- V₄Mo₃Cr₂ (space group C2/m): r²SCAN reflectance (450 nm) 58 %, reflectance (550 nm) 61 %, reflectance (633 nm) 60 %, reflectance (650 nm) 60 %
- Bi in place of Si at the interface of WSi2(110) on Si(111), 1.95×10¹⁴ per cm²: r²SCAN (remark: the contact is strongly strained; a lone dopant may differ; an idealized interface; this method failed its lab check) energy relative to the main interface site (in place of Si, in the interior of Si) 0.92 eV, energy relative to the main interface site (in place of Si, in the sixth atomic layer of Si) 0.86 eV, energy relative to the main interface site (in place of Si, in the third atomic layer of Si) 0.27 eV, energy relative to the main interface site (in place of Si, in the second atomic layer of Si) 0.15 eV, energy relative to the main interface site (in place of Si, in the first atomic layer of Si) 0.00 eV, energy relative to the main interface site (in place of Si, in the interior of WSi2) 4.50 eV
- alpha-calcium hydride, native Ca interstitial: r²SCAN with HSE06 band edges zero phonon line (hole capture at charge +1) 2.92 eV, relaxation energy (hole capture at charge +1) 0.53 eV, mean phonon energy (hole capture at charge +1) 70 meV, classical barrier to nonradiative capture (hole capture at charge +1) 2.73 eV, emission peak if radiative (hole capture at charge +1) 2.40 eV, emission width at 300 K (hole capture at charge +1) 0.48 eV
- C₂₂H₃₄N₂Ni₂O₂₀ (space group P-1): r²SCAN+rVV10 elastic constant (C45) -3.4 GPa, elastic constant (C46) 3.4 GPa, elastic constant (C56) -0.2 GPa
- NaCuMnSe₂ (space group Cm): r²SCAN largest spin moment on one atom 4.249 μB
- Sr₆CaHf(BO₃)₆ (space group R-3), Nb atom occupying a Hf lattice site: HSE transition level above valence band (+1/0) 3.24 eV, transition level below conduction band (+1/0) 3.22 eV, transition level above valence band (0/-1) 4.25 eV, transition level below conduction band (0/-1) 2.21 eV, transition level above valence band (-1/-2) 5.17 eV, transition level below conduction band (-1/-2) 1.29 eV
- Ba₄MnIr₄Cu (space group P2/m): r²SCAN volume 33.1 Å³/atom
- Mg₃Zn₃S₂Se₄ (space group P3m1), at 2 GPa: HSE volume 22.7 Å³/atom